Within r²SCAN, Os2Ge3 (P-4c2) is found to have a unit cell volume (20 atoms) of 310.5 Å³ and a volume per atom of 15.52 Å³. In3Ga2Sb2As3 (R3m) was studied in SevenNet-0 (machine-learned potential), where its unit cell volume (hexagonal axes, 30 atoms) equals 893.7 Å³ and its volume per atom equals 29.79 Å³. stannite Cu2CoSnS4 was studied in revPBE, where its unit cell volume equals 323.5 Å³, its number of atoms in the cell equals 16 and its volume per atom equals 20.22 Å³. CaCO3 (R32) was studied in r²SCAN, where its unit cell volume (hexagonal axes) equals 187.8 Å³ and its number of formula units Z equals 3. Within PBE, MgAl2HfO6 (R32) is found to have a unit cell volume (hexagonal axes) of 291.1 Å³, a number of formula units Z of 3 and a volume per atom of 9.702 Å³. Within r²SCAN, Ca3MgCdO5 (P1) is found to have a unit cell volume (Z = 2) of 254.4 Å³. Within SevenNet-l3i5 (machine-learned potential), BaCo2Ge (P63/mmc) is found to have a unit cell volume (8 atoms) of 166.2 Å³. Within LDA, Zn2HfO4 (Cmmm) is found to have a unit cell volume of 158.8 Å³ and a number of atoms in the cell of 14. Within r²SCAN, CoB (Pnma) is found to have a unit cell volume (Z = 4) of 60.53 Å³. Cs5K4Au (I4/m) was studied in r²SCAN, where its unit cell volume equals 1893 Å³, its number of atoms in the cell equals 20 and its volume per atom equals 94.66 Å³. Within PET-OMat-S (machine-learned potential), NaBaBi (F-43m) is found to have a unit cell volume of 529.9 Å³ and a number of atoms in the cell of 12. Within r2SCAN+rVV10+SOC, PbBi2S4 (R-3m) is found to have a unit cell volume (hexagonal axes, 21 atoms) of 546.8 Å³ and a volume per atom of 26.04 Å³. LaLuScCd3 (I4/mmm) was studied in HISS, where its unit cell volume equals 617.6 Å³ and its number of atoms in the cell equals 24. Within PBEsol, Cd6SSe4Te (P3m1) is found to have a unit cell volume (12 atoms) of 272.6 Å³. YbMgGa (P-62m) was studied in r²SCAN, where its unit cell volume equals 205.8 Å³, its number of formula units Z equals 3 and its volume per atom equals 22.87 Å³. Within r2SCAN+D4, Sb8S3 (R-3m) is found to have a unit cell volume (hexagonal axes, 33 atoms) of 926.0 Å³. ferroelectric NaNO2 was studied in BLYP, where its unit cell volume equals 114.8 Å³, its number of formula units Z equals 2 and its volume per atom equals 14.35 Å³. Within PBEsol, Ta4MoC5 (R-3m) is found to have a unit cell volume (hexagonal axes, 30 atoms) of 324.3 Å³ and a volume per atom of 10.81 Å³. Ca11CdW2O12F12 (P1) was studied in r2SCAN+rVV10, where its unit cell volume (38 atoms) equals 511.1 Å³ and its volume per atom equals 13.45 Å³. Eu2C6S (P-3m1) was studied in r²SCAN, where its unit cell volume (Z = 1) equals 125.9 Å³. Within LDA, NbMoRuCo (F-43m) is found to have a unit cell volume (Z = 4) of 219.0 Å³. Mg6Pt2Ag (P-3m1) was studied in r²SCAN, where its unit cell volume equals 158.1 Å³ and its number of formula units Z equals 1. Within PBE, MnSe (Fm-3m) (remark: not the ground state) is found to have a unit cell volume (Z = 4) of 157.2 Å³. AuLaO2 (P63/mmc) was studied in PBEsol, where its unit cell volume equals 123.2 Å³, its number of atoms in the cell equals 8 and its volume per atom equals 15.40 Å³.